Simulation summary

barium magnesium calcium selenide (Ba2MgCaSe4) in No. 10 by DFT (PBEsol) => volume of the conventional unit cell (8 atoms) 228.5 Å³, volume per atom 28.56 Å³
Ba3WO6 in Fm-3m by r2SCAN+rVV10 => volume of the conventional unit cell 686.8 Å³, number of formula units Z 4
tantalum tungsten silicide (TaWSi4) in No. 65 by SevenNet-l3i5 (machine-learned potential) => volume of the conventional unit cell (Z = 2) 171.0 Å³, volume per atom 14.25 Å³
magnesium manganese iron oxide (MgMnFeO4) in No. 91 by r2SCAN+U => volume of the conventional unit cell 294.3 Å³, number of atoms in the cell 28
lanthanum cobalt germanide (LaCo2Ge2) in No. 139 by DFT (PBEsol) => volume of the conventional unit cell 165.4 Å³, number of formula units Z 2, volume per atom 16.54 Å³
M'-yttrium tantalate by DFT (PBEsol) => volume of the conventional unit cell (Z = 2) 145.3 Å³
zirconium carbide (Zr6C5) in No. 15 by DFT (r2SCAN) => volume of the conventional unit cell 631.0 Å³, number of atoms in the cell 44
barium strontium tungsten oxide (Ba2SrWO6) in No. 12 by DFT (PBEsol) => volume of the conventional unit cell 310.5 Å³, number of formula units Z 2
magnesium cadmium iron sulfide (Mg5Cd2Fe2S10) in No. 164 by r2SCAN+rVV10 => volume of the conventional unit cell (19 atoms) 361.2 Å³, volume per atom 19.01 Å³
sodium tantalum niobium oxide (Na6TaNbO16) in No. 5 by DFT (PBE) => volume of the conventional unit cell 627.3 Å³, number of formula units Z 2
HfZrSiP in R3m by DFT (r2SCAN) => volume of the conventional unit cell (hexagonal axes) 229.8 Å³, number of formula units Z 3
As5P3 in No. 156 by HSE06+D3(BJ) => volume of the conventional unit cell (Z = 1) 167.1 Å³, volume per atom 20.89 Å³
YBi3O6 in P2/c by r2SCAN+U => volume of the conventional unit cell (Z = 2) 345.0 Å³
titanium lanthanum oxide (TiLaO3) in No. 148 by PET-OMat-S (machine-learned potential) => volume of the conventional unit cell (hexagonal axes) 414.4 Å³, number of formula units Z 6
CaZn2SnSi in I-4m2 by hybrid DFT (HSE06) => volume of the conventional unit cell (Z = 2) 211.0 Å³
Al2NP in No. 156 by PET-MAD-S 1.6 (machine-learned potential) => volume of the conventional unit cell 59.58 Å³, number of formula units Z 1
Be3O2S in No. 36 by DFT (PBEsol) => volume of the conventional unit cell (24 atoms) 215.3 Å³
scandium zirconium nitride (Sc2Zr3N4) in No. 164 by DFT (r2SCAN) => volume of the conventional unit cell (9 atoms) 118.2 Å³
FePtNi2 in Pmm2 by EAM (force field) => volume of the conventional unit cell (Z = 3) 141.0 Å³
bcc tantalum by DFT (PBEsol) => volume of the conventional unit cell 35.29 Å³, number of atoms in the cell 2, volume per atom 17.64 Å³
tin hafnium sulfide (SnHfS4) in No. 65 by DFT (PBEsol) => volume of the conventional unit cell (12 atoms) 269.9 Å³
matlockite-type BaFI in P4/nmm by PET-OMAD-S (machine-learned potential) => volume of the conventional unit cell (Z = 2) 167.9 Å³
rock-salt hafnium nitride in No. 225 by PET-OMAD-S (machine-learned potential) => volume of the conventional unit cell 90.95 Å³, number of atoms in the cell 8
sodium palladium tin oxide (NaPdSnO4) in No. 74 by DFT (r2SCAN) => volume of the conventional unit cell 368.5 Å³, number of formula units Z 4